Calculated properties

Calculations on spinel CdCr2Se4 (Fd-3m) with r2SCAN+rVV10 yield a spin moment per Cr atom of 2.94 μ_B.